Compound  Symmetry  Case  Functional  Remark  E_f [eV atom⁻¹]  measured
RhPt2Al2  P4/mmm  -  r2SCAN  -  -1.0  -
ScIBr  C2/m  no spin  r2SCAN+rVV10  -  -1.5  -
BaCu4S3  Cmcm  -  r2SCAN+rVV10  -  -0.8  -
FeCrF4  C2/m  -  r2SCAN  -  -2.5  -
PbCd5Ti7O20  P1  -  r2SCAN  -  -2.5  -
LiPbO(OH)  Pmn2_1  -  r2SCAN  -  -1.5  -
K3AuHgC16  P-6m2  -  r2SCAN  -  -0.1  -
Mg2CdP2  P-3m1  -  r2SCAN  -  -0.6  -
Ti3Mo3Ir2  R32  -  LDA  -  -0.5  -
BaPtBr4  I4/mcm  -  rev-vdW-DF2  -  -1.2  -
OsRh6Ir4  C2/m  -  r2SCAN  -  0.0  -
LuSbO3  Pnma  -  r2SCAN+rVV10  -  -2.6  -
CrBC  R-3m  -  revTPSS  doubtful: it includes the strain energy of another functional's geometry  0.3  -
FeAu3  P4/mmm  -  r2SCAN  -  0.1  -
Ti2Mo3Ge3  Fmm2  -  r2SCAN+rVV10  -  -0.5  -
K2Li2Th3P4  P3m1  -  r2SCAN  -  -1.1  -
LuCu5S4  P2_1/m  -  HSE06  -  -0.8  -
Co2F7  Cmcm  -  r2SCAN+U  -  -1.9  -
AgCuNiF6  Pc  -  r2SCAN+U  -  -1.8  -
ordered Te4I0.5Br0.5  P1  -  rev-vdW-DF2  -  0.0  -
AlSi3As  Cc  -  HSE06  -  0.0  -
TiNb3W2O7  Pmmm  -  r2SCAN  -  -2.0  -
Zr3GeO7  R3m  -  r2SCAN  -  -3.2  -
NaBa2ReO6  Fm-3m  -  WC  -  -2.4  -
CO2 phase V  -  -  r2SCAN  -  -1.0  -
CrO(SO4)  C2/c  -  r2SCAN+U  -  -1.7  -
PdSeS  Pca2_1  -  r2SCAN+rVV10  -  -0.3  -
Pu2MgRu  I4/mmm  -  PBE  -  0.1  -
Mo2TaWN2  P4mm  -  r2SCAN+SOC  -  -0.5  -
Cs2RaSbBr  P3m1  without spin polarization  r2SCAN+rVV10  -  -1.2  -
Nb2CIn MAX phase  P6_3/mmc  -  LDA  doubtful: it includes the strain energy of another functional's geometry  -0.5  -
kappa-Al2O3  -  -  r2SCAN  -  -3.3  formation enthalpy -1662 kJ/mol (κ, 298.15 K)